crystal & space group & method & result \\
\hline
BaSiF & R-3m & GGA-PBEsol & volume of the unit cell (hexagonal axes) 404.5 Å³; number of formula units Z 6 \\
Ti$_{3}$GaC & Cmcm & r²SCAN & volume of the unit cell (Z = 4) 281.0 Å³; volume per atom 14.05 Å³ \\